the potassium silver thorium sulfide K2Ag2ThS4 in #12 (-1.6% uniaxial strain parallel to [100]) was studied in TASK, where its theoretical minimum direct band gap equals 2.716 eV. 2H delafossite CuAlO2 (+0.8% uniaxial strain parallel to [11-20]) was studied in QSGW, where its theoretical minimum direct band gap equals 4.918 eV. The (11-20) surface of Mg2SeTe in R-3m (8.0 Å film) was studied in HISS, where its theoretical minimum direct band gap equals 2.272 eV. Rb2MgCl2Br2 in #139 was studied in HSE06, where its theoretical minimum direct band gap equals 5.636 eV. Within PBEsol+SOC, CuPt-ordered Ga2PAs in R3m (at 1.5 GPa) is found to have a theoretical minimum direct band gap of 1.004 eV. In experiments on GaP0.5As0.5 (alloy, F-43m), the smallest direct gap is 2.04 eV (polycrystal, 1e+17 carriers per cm³, 300 K, electroreflectance). Within SCAN0, Ba2AlBiO6 in Fm-3m is found to have a theoretical minimum direct band gap of 2.374 eV. NaHgSbTe4 in #82 was studied in GW (G0W0 from HSE06), where its theoretical minimum direct band gap equals 1.939 eV. K2TeBrCl5 in #107 (+1.2% uniaxial strain parallel to [100]) was studied in HSE06 (remark: doubtful: this method may have relaxed the cell to another structure than the given one), where its theoretical minimum direct band gap equals 3.447 eV, its elastic strain energy equals -0.518 meV atom⁻¹ and its uniaxial normal stress (compression negative) equals 0.175 GPa. CdHgSeTe in Pm (+0.8% uniaxial strain along [001]) was studied in HSE06, where its theoretical minimum direct band gap equals 0.496 eV, its elastic strain energy equals 0.291 meV atom⁻¹ and its uniaxial normal stress (compression negative) equals 0.367 GPa. Within PBE0-1/3, Ga2Al4P3Sb3 in #115 (P-4m2 ordered phase, 44% dissimilar pairs) is found to have a theoretical minimum direct band gap of 2.261 eV. The (100) facet of GaB2As2Sb in #44 (t_film = 5.3 Å) was studied in HSE06 (remark: doubtful), where its theoretical minimum direct band gap equals 0.623 eV. Within HSE06, PbGe2Si3N8 in R-3m is found to have a theoretical minimum direct band gap of 2.192 eV. Al5P2AsSb2 in #44 was studied in mBJ, where its theoretical minimum direct band gap equals 1.540 eV. Within evGW0@r2SCAN, the cesium bismuth indium bromide CsBiIn2Br6 in #146 is found to have a theoretical minimum direct band gap of 4.268 eV. Within PBEsol, NaCuHgSiS4 in #82 is found to have a theoretical minimum direct band gap of 0.746 eV. Within LDA, Na3HF2 in #71 (-0.8% uniaxial strain parallel to [001]) is found to have a theoretical minimum direct band gap of 5.326 eV.